Mg6IrZn (I4/mmm), Pt substituting for Ir, 11.1% Pt by HSE12s -> density of states within about 0.4 eV of the Fermi level 0.265 states/eV per atom
Mo3VS3Te5 (P1, triclinic), neutral sulfur self-interstitial (S_{i}), 24-atom cell by DFT-r2SCAN (remark: doubtful: the cells may differ in a second way, such as a distortion that only some of them made, so their differences needn't come from the stated change) -> density of states within about 0.4 eV of the Fermi level 0.303 states/eV per atom